First-principles data

MnPt in P4/mmm by revTPSS -> spin magnetic moment of Mn 3.68 μ_B [measured: ordered moment 4.3 μB (for Mn, neutron diffraction)]